Calculated properties

- NaInAs2O7 (C2): SevenNet-l3i5 (machine-learned potential) lowest optical phonon at the zone centre (negative if imaginary) 54.56 cm⁻¹
- thallium astatide (Fm-3m): PBEsol+SOC calculated smallest direct gap 0.738 eV
- Rb3Ce2BiSe6 (C2/m): r2SCAN+rVV10 shear modulus 21.2 GPa, Young's modulus 53.4 GPa, Poisson ratio 0.26, density 5.19 g/cm³, hydrostatic bulk modulus 37.3 GPa, universal anisotropy index 0.99
- Cu2MgSiSe4 (Pmn21): r2SCAN+SOC undoped conductivity over relaxation time (900 K) 0.0015 ×10¹⁸ per Ω m s